Computed values

## InTa2S4 in P3m1
r2SCAN+rVV10 results
ωp (maximum over directions): 4.44 eV
largest minus smallest principal plasma frequency: 2.52 eV